Si(111)–TaN interface; r2SCAN with HSE06 band edges (remark: this method failed its lab check); electron barrier: 0.62 eV; hole barrier: 0.50 eV
AsB2Sb (Cm), ordered Cm structure with 56% unlike-atom pairs; DFT-LDA (remark: doubtful: it includes the strain energy of another functional's geometry); energy relative to the Cm order with 44% unlike pairs: -10.52 meV/atom
glassy tantalum zirconium aluminum oxide (Ta0.44Zr0.33Al0.23O2.105); r2SCAN+rVV10 (remark: a learned potential made the glass; this method failed its lab check; its conductivities tend to be low); Allen-Feldman thermal conductivity at 300 K: 0.822 W/(m K); thermal diffusivity at 300 K: 0.348 mm²/s
tetragonal AlInAs2(112) [zincblende (110)] grown on orthorhombic NiFe2O4(100) [spinel (110)]; r2SCAN+rVV10; work of separation: 1.66 J/m²; shortest distance across: 1.77 Å; interface dipole: -0.36 eV
Cs2HgI4 (caesium tetraiodomercurate) (P21/m); r2SCAN+rVV10; electron mass (along b): 0.34 m_e; electron mass (at 15° from c): 0.62 m_e; electron mass (at 15° from the normal to the bc plane): 1.4 m_e
Ga2GeO5 (P-1); r2SCAN+rVV10; energy of formation: -2.04 eV/atom
SrCaHf2O6 (Pmn21); DFT (r2SCAN); shear modulus: 97 GPa; Young's modulus: 244 GPa
Pt2ScSi (Cmcm); DFT (r2SCAN); energy of formation: -1.21 eV/atom
Ge4AsP3 (I4mm), at 9 GPa; DFT (r2SCAN); lowest optical phonon at the zone centre (negative if imaginary): 80.63 cm⁻¹
glassy Te/Ge-doped ZrO2 (18 cation % Te and 5 cation % Ge); r2SCAN+rVV10 (remark: a learned potential made the glass); density: 5.34 g/cm³
SiO2/Si(001) abrupt interface with P substituted for Si, incorporated dose: 1.69x10^14 at/cm2; hybrid DFT (HSE06) (remark: energies inside the oxide are probably several eV too high; an idealized interface; this method failed its lab check); energy relative to the main interface site (in place of Si, in the interior of Si): 0.19 eV; energy relative to the main interface site (in place of Si, in the second atomic layer of Si): 0.00 eV; energy relative to the main interface site (in place of Si, in the interior of SiO2): 4.59 eV
Cr2Si2Tb (I4/mmm); DFT (r2SCAN); states at the Fermi level: 0.42 per eV per atom